Cu2 Hf1 Te3 (C2/m), iodine dopant on a tellurium site, site 4i at 0.42 0 0.64 by r2SCAN with HSE06 band edges => (+1/0) donor level above the valence band 0.49 eV, donor ionization energy (+1/0) 0.06 eV
CuAu-ordered Ga2AsP (P-4m2), As vacancy by r2SCAN with HSE06 band edges => (+1/-1) transition level above the valence band 0.70 eV, (+1/-1) transition level below the conduction band 1.20 eV, (-1/-2) double acceptor level above the valence band 1.81 eV, (-1/-2) double acceptor level below the conduction band 0.08 eV, (-2/-3) triple acceptor level above the valence band 1.85 eV, (-2/-3) triple acceptor level below the conduction band 0.05 eV
Ba1 C1 F2 O3 Zn1 (P63/m), fluorine vacancy by HSE06 (remark: further charges may be stable) => (+1/-1) transition level above the valence band 5.18 eV, (+1/-1) transition level below the conduction band 1.97 eV
Mo1 O6 Sr3 (P21/c), oxygen vacancy, site 4e at 0.18 0.05 0.28 by r2SCAN with HSE06 band edges (remark: further charges may be stable; From another starting structure this defect rearranged the whole cell, so a lower form exists, its energies are upper limits, and its levels may be wrong) => (+2/+1) double donor level above the valence band 2.55 eV, (+2/+1) double donor level below the conduction band 1.14 eV